compound, symmetry, theory, remark, result
Cd₂MgF₆, P3̄1m, r²SCAN, -, unit cell volume (Z = 1) 118.3 Å³
titanium oxybromide (TiOBr), Pmmn, GGA-PBEsol, -, unit cell volume 109.5 Å³; number of atoms in the cell 6
PuCoBaO₅, C2/c, r2SCAN+U, -, volume of the conventional unit cell (Z = 4) 516.8 Å³
cassiterite (tin dioxide), -, GGA-PBEsol, -, conventional cell volume 73.45 Å³; number of atoms in the cell 6
WNbSe₄, Pmma, BEEF-vdW, -, unit cell volume (12 atoms) 273.3 Å³
lead hafnate (PbHfO₃), I4/m, r²SCAN, -, volume of the unit cell 674.8 Å³; number of atoms in the cell 40
Cu₃Ag₂, C2/m, PET-OMat-S (machine-learned potential), -, unit cell volume (Z = 2) 143.9 Å³; volume per atom 14.39 Å³
LiBO2, I-42d, LDA, -, unit cell volume 111.2 Å³; number of formula units Z 4
Zn₇CaO₁₂, Im3̄, r²SCAN, -, cell volume 410.5 Å³; number of formula units Z 2; volume per atom 10.26 Å³
Ho₅Sb₃, P6₃/mcm, r²SCAN, -, volume of the unit cell (16 atoms) 428.6 Å³
ilmenite sodium niobate, -, SevenNet-0+D3(BJ) (machine-learned potential), -, unit-cell volume (hexagonal axes) 389.7 Å³; number of formula units Z 6
SnAg₂Au₃, C2/m, LDA, -, unit-cell volume (12 atoms) 211.1 Å³
TaZrSr₂O₆, P4/mmm, GGA-PBEsol, -, volume of the conventional unit cell (Z = 1) 135.6 Å³
Zn₂Lu₂O₅, P2/m, r²SCAN, -, unit cell volume (Z = 4) 459.0 Å³
Pd₁₁Mn, Immm, PET-OMat-S (machine-learned potential), not the ground state, unit-cell volume 364.8 Å³; number of atoms in the cell 24; volume per atom 15.20 Å³
BeCu2ZrS4, C2, GGA-PBEsol, -, unit cell volume 287.3 Å³; number of formula units Z 2
Cu₂ThSr₂S₅, C2/m, r²SCAN, -, conventional cell volume (Z = 2) 449.1 Å³
Ag₂Ti₃Ge₃, Cmcm, r²SCAN, -, unit cell volume (Z = 20) 2645 Å³; volume per atom 16.53 Å³
PdZrSb, Pnma, r2SCAN+rVV10, -, cell volume V 234.0 Å³; number of formula units Z 4
CuTi2Sb3, P-4m2, HSE, -, unit cell volume 117.5 Å³; number of formula units Z 1
almandine (Al₂Fe₃Si₃O₁₂), -, r2SCAN+rVV10, -, unit cell volume (Z = 8) 1515 Å³
Cu₂NiBa₂, R3̄m, r2SCAN+rVV10, -, "conventional cell volume (hexagonal axes, Z = 3) 416.4 Å³"
Ga₂Sc₄O, I4/mmm, r²SCAN, -, volume of the unit cell 258.6 Å³; number of atoms in the cell 14
HfSSe, P2₁/m, r2SCAN+rVV10, -, volume of the conventional unit cell (6 atoms) 143.8 Å³